When BaSr₂F₆ (I4/mmm) is calculated with r2SCAN, the d_NN(Sr–F) is 2.53 Å and the d_NN(Ba–F) is 2.64 Å.

We ran r2SCAN on Zr₂CoIrBi₂ (Pm) and found that its d_NN(Zr–Co) is 2.64 Å, its d_NN(Co–Bi) is 2.65 Å and its d_NN(Zr–Ir) is 2.74 Å.

We ran r2SCAN on NiPt₅ (C2/m) and found that its d_NN(Ni–Pt) is 2.66 Å and its Pt–Pt nearest-neighbor distance is 2.71 Å.

We ran r2SCAN+rVV10 on PbSnS₂ (Pmc2₁) and found that its d_NN(Sn–S) is 2.56 Å and its d_NN(Pb–S) is 2.80 Å.

When NaUO2F2 (P21/c) is calculated with r2SCAN+U, the d_NN(U–O) is 2.11 Å, the d_NN(U–F) is 2.18 Å and the d_NN(Na–F) is 2.25 Å.

We ran r2SCAN on Ba₂EuReO₆ (Fm3̄m) and found that its d_NN(Re–O) is 1.94 Å, its d_NN(Eu–O) is 2.32 Å and its d_NN(Ba–O) is 3.01 Å.

We ran r2SCAN on Ba₂PdAg₃Sn₄ (P4̄m2) and found that its d_NN(Ag–Sn) is 2.74 Å, its d_NN(Pd–Sn) is 2.74 Å and its d_NN(Ba–Pd) is 3.66 Å.

When SrCuIn (C2/m) is calculated with r2SCAN, the Cu–Cu nearest-neighbor distance is 2.64 Å, the d_NN(Cu–In) is 2.64 Å and the d_NN(Sr–Cu) is 2.97 Å.